DFT results

We ran DD-RSH-CAM on Li on Ca's site in Ca3(PO4)2 (R-3m) (site 6c at 0 0 0.2) (remark: further charges may be stable) and found that its transition level above valence band (0/-1) is 1.91 eV and its transition level below conduction band (0/-1) is 7.64 eV.
When the (10-12) surface plane of trigonal ZrTi3Cr2Mn6 intermetallic (P3m1, no. 156) is calculated with r2SCAN meta-GGA, the surface energy is 2.17 J/m².
We ran r2SCAN meta-GGA on tetragonal Y3Ru2Sn intermetallic (P4/mmm, no. 123) and found that its absorption of a small sphere in water (400 to 700 nm) is 16 μm²/μm³ and its absorption of a small sphere in water (700 to 1350 nm) is 4.8 μm²/μm³.
When rhombohedral ordered MgS0.25Te0.75 (R3m, no. 160) is calculated with PET-OMat-S (machine-learned potential), the volume is 31.4 Å³ per atom.
When orthorhombic vanadium chromium carbide (V2Cr2C3) (Cmcm, no. 63) is calculated with r2SCAN meta-GGA, the density is 6.12 g/cm³, the energy above competing phases is 81 meV/atom, the cohesive energy is 5.86 eV/atom and the states at Fermi level is 0.53 per eV per atom.
When Mg2Cd4S4TeSe (Cm) is calculated with DFT (PBEsol), the hole mass (harmonic mean over directions) is 0.354 m_e.
When monoclinic CsBSe3 (P2_1/c, no. 14) is calculated with r²SCAN+rVV10, the quadrupole coupling size (B) is 0.316 MHz and the highest NQR line (B) is 0.158 MHz.
We ran r2SCAN meta-GGA on amorphous Co60Fe28B12 (remark: a learned potential made the glass) and found that its density is 8.210 g/cm³, its mean coordination is 12.4, its mean bond length is 2.472 Å and its formation energy is 0.0371 eV/atom.
We ran r2SCAN meta-GGA on amorphous Fe70B15Cr15 (remark: a learned potential made the glass) and found that its harmonic heat capacity (500 K) is 0.487 J/(g K) and its harmonic heat capacity (600 K) is 0.494 J/(g K).
When tetragonal Mg3Sc4Rh intermetallic (P4/mmm, no. 123) is calculated with DFT (PBEsol), the energy of formation is -0.26 eV per atom.
We ran BLYP on trigonal Ni3Cu3Al2 intermetallic (P3m1, no. 156) and found that its density of states within about 0.4 eV of the Fermi level is 0.768 states/eV per atom, its spin polarisation near the Fermi level is -35.98 % and its largest spin moment on one atom is 0.581 μB.
We ran r2SCAN meta-GGA on cubic silver hafnium sulfide (AgHf4S8) (F-43m, no. 216) and found that its volume is 22.5 Å³ per atom.